{"compound": "orthorhombic BaSrAgGe3", "space_group": "Fmmm", "method": "r2SCAN", "worst-axis ρ_0λ [×10⁻¹⁶ Ω m²]": 177}
{"compound": "monoclinic Sc6P5Cl", "space_group": "C2/m", "method": "r2SCAN", "worst-axis ρ_0λ [×10⁻¹⁶ Ω m²]": 23.5}
{"compound": "tetragonal CaFeAgP", "space_group": "P4/nmm", "method": "r2SCAN", "worst-axis ρ_0λ [×10⁻¹⁶ Ω m²]": 54.8}
{"compound": "tetragonal Pd2HfSb", "space_group": "P4/mmm", "method": "r2SCAN", "worst-axis ρ_0λ [×10⁻¹⁶ Ω m²]": 41.0}
{"compound": "orthorhombic NbRhPt", "space_group": "Cmcm", "method": "r2SCAN", "worst-axis ρ_0λ [×10⁻¹⁶ Ω m²]": 16.6}
{"compound": "orthorhombic Hf2N", "space_group": "Pnnm", "method": "r2SCAN", "worst-axis ρ_0λ [×10⁻¹⁶ Ω m²]": 23.3}
{"compound": "orthorhombic Mg3IrCu", "space_group": "Cmcm", "method": "r2SCAN", "worst-axis ρ_0λ [×10⁻¹⁶ Ω m²]": 18.9}
{"compound": "tetragonal ScAgBi2", "space_group": "P4/mmm", "method": "r2SCAN", "worst-axis ρ_0λ [×10⁻¹⁶ Ω m²]": 15.6}
{"compound": "Hf4SnPN2", "space_group": "P-6m2", "method": "r2SCAN", "worst-axis ρ_0λ [×10⁻¹⁶ Ω m²]": 41.4}
{"compound": "tetragonal Pt6ZnBi", "space_group": "P4/mmm", "method": "r2SCAN", "worst-axis ρ_0λ [×10⁻¹⁶ Ω m²]": 23.5}
{"compound": "hexagonal SrNi6Si4", "space_group": "P-6m2", "method": "r2SCAN", "worst-axis ρ_0λ [×10⁻¹⁶ Ω m²]": 24.1}
{"compound": "orthorhombic Mo3AlB4", "space_group": "Pmmm", "method": "r2SCAN", "worst-axis ρ_0λ [×10⁻¹⁶ Ω m²]": 28.7}
{"compound": "rhombohedral CaAu4ZnIn2", "space_group": "R-3m", "method": "r2SCAN", "worst-axis ρ_0λ [×10⁻¹⁶ Ω m²]": 20.9}
{"compound": "monoclinic HfTi2NiPd3As4", "space_group": "Pm", "method": "r2SCAN", "worst-axis ρ_0λ [×10⁻¹⁶ Ω m²]": 314}
{"compound": "tetragonal Mg5Pt4Ge", "space_group": "P4/mmm", "method": "r2SCAN", "worst-axis ρ_0λ [×10⁻¹⁶ Ω m²]": 14.8}
{"compound": "delta′-Ti2N", "method": "r2SCAN", "worst-axis ρ_0λ [×10⁻¹⁶ Ω m²]": 24.5}
{"compound": "trigonal VWC", "space_group": "P3m1", "method": "r2SCAN", "worst-axis ρ_0λ [×10⁻¹⁶ Ω m²]": 10.0}
{"compound": "Au2PtIn", "space_group": "I-4m2", "method": "r2SCAN", "worst-axis ρ_0λ [×10⁻¹⁶ Ω m²]": 14.5}
{"compound": "tetragonal Rh4Zn3Al", "space_group": "P4/mmm", "method": "r2SCAN", "worst-axis ρ_0λ [×10⁻¹⁶ Ω m²]": 14.0}
{"compound": "hexagonal SmPtAs", "space_group": "P63/mmc", "method": "r2SCAN", "worst-axis ρ_0λ [×10⁻¹⁶ Ω m²]": 44.0}
{"compound": "orthorhombic Y2NiZn", "space_group": "Amm2", "method": "r2SCAN", "worst-axis ρ_0λ [×10⁻¹⁶ Ω m²]": 21.4}
{"compound": "Na2Sr2Zn", "space_group": "I4/mmm", "method": "r2SCAN", "worst-axis ρ_0λ [×10⁻¹⁶ Ω m²]": 33.7}
{"compound": "SrNi2Ga9", "space_group": "P6/mmm", "method": "r2SCAN", "worst-axis ρ_0λ [×10⁻¹⁶ Ω m²]": 17.6}
{"compound": "orthorhombic ScTi2Pd2In3", "space_group": "Amm2", "method": "r2SCAN", "worst-axis ρ_0λ [×10⁻¹⁶ Ω m²]": 29.1}
{"compound": "hexagonal CaLaPt8B2", "space_group": "P6/mmm", "method": "r2SCAN", "worst-axis ρ_0λ [×10⁻¹⁶ Ω m²]": 22.8}
{"compound": "hexagonal V4C2SbS", "space_group": "P-6m2", "method": "r2SCAN", "worst-axis ρ_0λ [×10⁻¹⁶ Ω m²]": 30.2}
{"compound": "orthorhombic LaPd5Sb2", "space_group": "Immm", "method": "r2SCAN", "worst-axis ρ_0λ [×10⁻¹⁶ Ω m²]": 23.3}
{"compound": "rhombohedral Sc4IrZn2Ga", "space_group": "R-3m", "method": "r2SCAN", "worst-axis ρ_0λ [×10⁻¹⁶ Ω m²]": 24.5}
{"compound": "tetragonal Mg3CrAu12", "space_group": "P4/mmm", "method": "r2SCAN", "worst-axis ρ_0λ [×10⁻¹⁶ Ω m²]": 12.1, "spin polarisation of the current [%]": -2}
{"compound": "Hf4NbAl3", "space_group": "P4/mmm", "method": "r2SCAN", "worst-axis ρ_0λ [×10⁻¹⁶ Ω m²]": 45.9}
{"compound": "hexagonal NbRhGa", "space_group": "P63/mmc", "method": "r2SCAN", "worst-axis ρ_0λ [×10⁻¹⁶ Ω m²]": 15.2}
{"compound": "hexagonal BaGaSn", "space_group": "P63/mmc", "method": "r2SCAN", "worst-axis ρ_0λ [×10⁻¹⁶ Ω m²]": 33.7}